Computed values

r²SCAN+rVV10 predicts that β-LiPb (Pm$\bar{3}$m) has a share of sunlight that a flat surface absorbs of 5 %, a plasmonic quality −ε1/ε2 at 532 nm of 12.32, a reflectance at 532 nm of 96 %, a transmittance of daylight through a film 10 nm thick of 42 %, a contrast of the reflectance between polarisations at 532 nm of 0 points and a ratio of the second-greatest to the greatest of the three principal plasma energies of 1.
r2SCAN predicts that Al$_3$BN$_4$ (Pmn2$_1$) has a density of 3.35 g/cm³, an energy above competing phases of 172 meV/atom and a cohesive energy of 5.91 eV/atom.